First-principles data

Task: estimate the r2SCAN+rVV10 result for C13H21NO3 (P21).
Answer: bulk over shear modulus 1.76, longitudinal sound speed 3.81 km/s, transverse sound speed 2.17 km/s, mean sound speed 2.41 km/s, Debye temperature 356 K and minimum lattice thermal conductivity 1.1 W/(m K)

Q: What does r²SCAN give for CaNi$_4$Si$_4$ (I4/m) (remark: metallic, and in good metals electrons carry most of the heat)?
A: The bulk over shear modulus is 2.33, the longitudinal sound speed is 6.64 km/s, the transverse sound speed is 3.47 km/s, the mean sound speed is 3.88 km/s, the Debye temperature is 474 K and the minimum lattice thermal conductivity is 1.3 W/(m K).

Task: estimate the r2SCAN+U result for Cu$_3$TiO$_4$ (C2/m).
Answer: bulk over shear modulus 2.92, longitudinal sound speed 5.44 km/s, transverse sound speed 2.64 km/s, mean sound speed 2.96 km/s, Debye temperature 387 K and minimum lattice thermal conductivity 1.1 W/(m K)

Q: What does r2SCAN+rVV10 give for CuHg2GaTe4 (I-4)?
A: The bulk over shear modulus is 2.60, the longitudinal sound speed is 3.25 km/s, the transverse sound speed is 1.64 km/s, the mean sound speed is 1.84 km/s, the Debye temperature is 175 K and the minimum lattice thermal conductivity is 0.37 W/(m K).

Task: estimate the r²SCAN result for defect chalcopyrite CdGa$_2$S$_4$.
Answer: bulk over shear modulus 1.88, longitudinal sound speed 4.35 km/s, transverse sound speed 2.43 km/s, mean sound speed 2.70 km/s, Debye temperature 283 K and minimum lattice thermal conductivity 0.64 W/(m K)
Measurements on CdGa2S4 (phase not stated) find a Debye temperature of 394 K (100 K, calorimetric, effective value from heat capacity at the stated temperature).

Task: estimate the r²SCAN result for Sc$_6$PdAs$_2$S$_3$ (C2/m) (remark: metallic, and in good metals electrons carry most of the heat).
Answer: bulk over shear modulus 1.79, longitudinal sound speed 6.08 km/s, transverse sound speed 3.44 km/s, mean sound speed 3.82 km/s, Debye temperature 426 K and minimum lattice thermal conductivity 1.0 W/(m K)

Task: estimate the r²SCAN result for LaCu$_2$Zn (R$\bar{3}$m) (remark: metallic, and in good metals electrons carry most of the heat).
Answer: bulk over shear modulus 2.59, longitudinal sound speed 4.03 km/s, transverse sound speed 2.04 km/s, mean sound speed 2.28 km/s, Debye temperature 253 K and minimum lattice thermal conductivity 0.63 W/(m K)

Q: What does r²SCAN give for Ca$_5$Ag$_2$Sb (I4/mcm) (remark: metallic, and in good metals electrons carry most of the heat)?
A: The bulk over shear modulus is 1.94, the longitudinal sound speed is 3.93 km/s, the transverse sound speed is 2.18 km/s, the mean sound speed is 2.42 km/s, the Debye temperature is 233 K and the minimum lattice thermal conductivity is 0.48 W/(m K).

Q: What does r²SCAN give for NbVCrRu (P4mm) (remark: metallic, and in good metals electrons carry most of the heat)?
A: The bulk over shear modulus is 1.95, the longitudinal sound speed is 5.77 km/s, the transverse sound speed is 3.19 km/s, the mean sound speed is 3.55 km/s, the Debye temperature is 438 K and the minimum lattice thermal conductivity is 1.2 W/(m K).

Q: What does r2SCAN+rVV10 give for CsAgMgTe$_2$ (I$\bar{4}$m2)?
A: The bulk over shear modulus is 1.83, the longitudinal sound speed is 2.85 km/s, the transverse sound speed is 1.60 km/s, the mean sound speed is 1.79 km/s, the Debye temperature is 166 K and the minimum lattice thermal conductivity is 0.33 W/(m K).

Q: What does r²SCAN give for Ba$_2$Pd$_2$Ge (Fdd2) (remark: metallic, and in good metals electrons carry most of the heat)?
A: The bulk over shear modulus is 2.70, the longitudinal sound speed is 3.19 km/s, the transverse sound speed is 1.59 km/s, the mean sound speed is 1.78 km/s, the Debye temperature is 178 K and the minimum lattice thermal conductivity is 0.40 W/(m K).

Task: estimate the r²SCAN result for ScGaAl (Pnma) (remark: metallic, and in good metals electrons carry most of the heat).
Answer: bulk over shear modulus 1.60, longitudinal sound speed 6.21 km/s, transverse sound speed 3.63 km/s, mean sound speed 4.02 km/s, Debye temperature 457 K and minimum lattice thermal conductivity 1.1 W/(m K)

Q: What does r2SCAN+U+rVV10 give for InVF$_3$ (C2/m)?
A: The bulk over shear modulus is 2.00, the longitudinal sound speed is 2.93 km/s, the transverse sound speed is 1.60 km/s, the mean sound speed is 1.79 km/s, the Debye temperature is 209 K and the minimum lattice thermal conductivity is 0.52 W/(m K).

Task: estimate the r²SCAN result for W$_3$NiP$_4$ (Pm) (remark: metallic, and in good metals electrons carry most of the heat).
Answer: bulk over shear modulus 2.12, longitudinal sound speed 5.55 km/s, transverse sound speed 2.99 km/s, mean sound speed 3.33 km/s, Debye temperature 411 K and minimum lattice thermal conductivity 1.1 W/(m K)

Task: estimate the r²SCAN result for GdPt$_2$Sn (P6$_3$/mmc) (remark: metallic, and in good metals electrons carry most of the heat).
Answer: bulk over shear modulus 2.67, longitudinal sound speed 3.90 km/s, transverse sound speed 1.95 km/s, mean sound speed 2.19 km/s, Debye temperature 238 K and minimum lattice thermal conductivity 0.58 W/(m K)

Q: What does r²SCAN give for MnSc2S4 (Fd-3m)?
A: The bulk over shear modulus is 2.58, the longitudinal sound speed is 6.17 km/s, the transverse sound speed is 3.12 km/s, the mean sound speed is 3.50 km/s, the Debye temperature is 376 K and the minimum lattice thermal conductivity is 0.90 W/(m K).

Task: estimate the r²SCAN result for Na$_2$ZnSi$_3$O$_8$ (P2$_1$).
Answer: bulk over shear modulus 1.53, longitudinal sound speed 5.63 km/s, transverse sound speed 3.33 km/s, mean sound speed 3.69 km/s, Debye temperature 471 K and minimum lattice thermal conductivity 1.3 W/(m K)

Q: What does r²SCAN give for BaS$_4$O$_{13}$ (C2/c)?
A: The bulk over shear modulus is 1.74, the longitudinal sound speed is 3.58 km/s, the transverse sound speed is 2.04 km/s, the mean sound speed is 2.27 km/s, the Debye temperature is 277 K and the minimum lattice thermal conductivity is 0.71 W/(m K).

Task: estimate the r²SCAN result for SrTiIrO6 (P312).
Answer: bulk over shear modulus 2.39, longitudinal sound speed 5.34 km/s, transverse sound speed 2.77 km/s, mean sound speed 3.10 km/s, Debye temperature 385 K and minimum lattice thermal conductivity 1.1 W/(m K)

Q: What does r²SCAN give for spinel ZnGa$_2$O$_4$?
A: The bulk over shear modulus is 2.26, the longitudinal sound speed is 7.12 km/s, the transverse sound speed is 3.76 km/s, the mean sound speed is 4.20 km/s, the Debye temperature is 574 K and the minimum lattice thermal conductivity is 1.7 W/(m K).

Task: estimate the r²SCAN result for La$_3$Mg$_5$ (Cmmm) (remark: metallic, and in good metals electrons carry most of the heat).
Answer: bulk over shear modulus 1.81, longitudinal sound speed 3.97 km/s, transverse sound speed 2.24 km/s, mean sound speed 2.49 km/s, Debye temperature 240 K and minimum lattice thermal conductivity 0.49 W/(m K)

Task: estimate the r2SCAN+U result for YCrGeO$_5$ (Pbam).
Answer: bulk over shear modulus 1.96, longitudinal sound speed 7.52 km/s, transverse sound speed 4.15 km/s, mean sound speed 4.62 km/s, Debye temperature 618 K and minimum lattice thermal conductivity 1.8 W/(m K)

Q: What does r2SCAN+U give for AgNi$_2$TeO$_6$ (P1)?
A: The bulk over shear modulus is 2.83, the longitudinal sound speed is 5.87 km/s, the transverse sound speed is 2.88 km/s, the mean sound speed is 3.23 km/s, the Debye temperature is 428 K and the minimum lattice thermal conductivity is 1.3 W/(m K).

Task: estimate the r²SCAN result for Zr$_3$Ti$_3$Sn$_2$Si (P$\bar{6}$2m) (remark: metallic, and in good metals electrons carry most of the heat).
Answer: bulk over shear modulus 1.77, longitudinal sound speed 5.76 km/s, transverse sound speed 3.27 km/s, mean sound speed 3.64 km/s, Debye temperature 400 K and minimum lattice thermal conductivity 0.93 W/(m K)